Computed values

Q: What does r2SCAN meta-GGA give for TiRhZn6 (P-6m2)?
A: The ħω_p is 2.45 eV, the vF,rms is 2.95 ×10⁵ m/s, the ρ·λ is 26.6 ×10⁻¹⁶ Ω m², the smallest principal plasma frequency is 2.39 eV, the max. plasma freq. is 2.58 eV and the electrical resistivity times electron mean free path (ρ·λ) for transport along the best axis is 20.1 ×10⁻¹⁶ Ω m².

Task: estimate the r²SCAN+rVV10 result for MgHg4S5 (R3m).
Answer: V/N 25.0 Å^3/atom

Q: What does r2SCAN meta-GGA give for Y2Fe3B6 (Cmmm)?
A: The total magnetic moment per atom is 0.00 Bohr magnetons per atom.

Q: What does r2SCAN meta-GGA give for LaCo2GeP (I4mm)?
A: The ħω_p is 4.03 eV, the vF,rms is 4.42 ×10⁵ m/s, the ρ·λ is 14.8 ×10⁻¹⁶ Ω m², the smallest principal plasma frequency is 3.56 eV, the max. plasma freq. is 4.83 eV and the electrical resistivity times electron mean free path (ρ·λ) for transport along the best axis is 11.0 ×10⁻¹⁶ Ω m².

Q: What does r2SCAN meta-GGA give for LiSr3RuO6 (R-3c) (for T = 300 K)?
A: The lattice contribution to the thermal conductivity is 3.2 W/(m·K), the isotopically pure lattice thermal conductivity is 3.2 W/(m·K), the lattice thermal conductivity κL for 100 nm grains is 2.5 W/(m·K), the lattice component of thermal diffusivity is 1.3 mm²/s, the heat capacity at constant volume (Cv) is 2.53 MJ/(m³ K) and the anharmonic linewidth/frequency (heat-capacity-weighted, %) is 4.5.

Q: What does r²SCAN with spin–orbit coupling give for p-type transport in half-Heusler YAuPb (remark: The undoped crystal's own electrons and holes change the coefficient by 10 μV/K or more up to 10²⁰ per cm³ at 300 K, up to 10²⁰ at 600 K and up to 10²⁰ at 900 K, and the second set's often at heavier doping and lower temperature too. Those values, of which some even have their sign reversed, hang on the overlap, and on giving electrons and holes the same relaxation time. r2SCAN can close a real gap. HSE06 gives these bands no gap)?
A: The Seebeck coefficient (1e+18 cm⁻³ doping, 600 K) is -38 μV K⁻¹, the Seebeck coefficient (1e+19 cm⁻³ doping, 600 K) is -33 μV K⁻¹, the Seebeck coefficient (1e+20 cm⁻³ doping, 600 K) is 13 μV K⁻¹ and the Seebeck coefficient (1e+21 cm⁻³ doping, 600 K) is 41 μV K⁻¹.

Task: estimate the r2SCAN meta-GGA result for TiNb15Co16Ge12Si4(211) surface (I-43m) (nonmagnetic calculation).
Answer: surface energy γ 2.67 J m-2

Q: What does r2SCAN meta-GGA give for Pt2GaSn (P21/m)?
A: The calculated SOC-corrected band gap is 0.00 eV.

Q: What does r2SCAN meta-GGA give for HgVTeO6 (C2/c)?
A: The magnitude of the V spin magnetic moment with spin-orbit coupling is 0.74 μ_B.

Task: estimate the r2SCAN meta-GGA result for β-copper tetraborate(010) surface (O-terminated, with 2 B (out of B2O4), Cu, 4 O (out of B2O4) and 2 O beneath).
Answer: surface relaxation Δz of the outer O atoms (relative to the slab center, outward positive) -0.07 angstrom

Task: estimate the r²SCAN+rVV10 with HSE06 band edges result for tetragonal LiOH(001) on a TiO2(112) (I4_1/amd) substrate.
Answer: VBO (LiOH − TiO2) 2.31 eV and CBO (LiOH − TiO2) 4.90 eV

Q: What does r2SCAN meta-GGA give for L12 CuAu3?
A: The shortest Cu–Au distance is 2.84 angstrom.

Task: estimate the r2SCAN meta-GGA result for Mg2Si5N8 (Cc).
Answer: bulk modulus B 165 GPa

Task: estimate the r2SCAN meta-GGA result for NiGaF6 (R-3).
Answer: V/N 11.4 Å^3/atom

Q: What does r2SCAN meta-GGA give for SrLa2Ag2Al7 (R-3m)?
A: The number of electrons in occupied 5d states per La atom is 2.4, the DOS-weighted average of E − EF over occupied La 5d states is -1.94 eV, the number of electrons in occupied 4f states per La atom is 0.1, the DOS-weighted average of E − EF over occupied La 4f states is -1.30 eV, the number of electrons in occupied 4d states per Ag atom is 9.8 and the DOS-weighted average of E − EF over occupied Ag 4d states is -5.52 eV.

Task: estimate the r2SCAN meta-GGA result for Zr2Mn3Ir (R-3m).
Answer: calculated energy gap 0.00 eV

Q: What does HSE06 with spin–orbit coupling give for p-type transport in Cs3ZnCl5 (I4/mcm) (remark: The holes are so heavy that they may hop rather than move in bands, which the calculation assumes)?
A: The Seebeck coefficient (1e+18 cm⁻³ doping, 900 K) is 818 μV K⁻¹, the Seebeck coefficient (1e+19 cm⁻³ doping, 900 K) is 619 μV K⁻¹, the Seebeck coefficient (1e+20 cm⁻³ doping, 900 K) is 420 μV K⁻¹ and the Seebeck coefficient (1e+21 cm⁻³ doping, 900 K) is 219 μV K⁻¹.

Q: What does HSE06 hybrid DFT give for ZrMoO4 (C2/m)?
A: The largest magnitude of the magnetisation integrated over one Mo-centred atomic sphere is 1.13 μ_B.

Task: estimate the r²SCAN+U result for YW2MoO8 (P2/c).
Answer: hole mass mh at 22 degrees from [10−1] 6.7 m_0, hole mass mh at 20 degrees from [101] 13 m_0 and mh* along b 40 m_0

Q: What does derived from HSE06 and from an estimate of the branch point (r²SCAN) give for alpha-quartz-type gallium arsenate (P3_121)?
A: The shifted CNL position E_CNL − EC is -1.109 eV.

Task: estimate the r²SCAN+rVV10 result for monoclinic NbAs2(10-1) grown on hexagonal LaGa2(10-12).
Answer: separation work 2.36 J m-2, shortest interatomic distance across the interface 2.54 angstrom and work function of NbAs2 minus that of LaGa2 2.53 eV

Task: estimate the r2SCAN meta-GGA result for Ta5B6 (Cmmm).
Answer: shear modulus 228 GPa and tensile modulus 548 GPa

Q: What does r2SCAN meta-GGA give for Mn2Fe4Al2C (P4/mmm)?
A: The modulus of the aluminum nuclear quadrupole coupling e²Qq/h is 0.454 MHz, the highest zero-field quadrupole resonance frequency of the Al nuclei is 0.136 MHz, the electric field gradient Vzz at C is -0.10 ×10²¹ V/m² and the η of the EFG at C is 0.00.

Q: What does r2SCAN meta-GGA give for Ta3W2Ru (P4/mmm)?
A: The shortest Ta–Ru distance is 2.77 angstrom and the shortest Ta–W distance is 2.77 angstrom.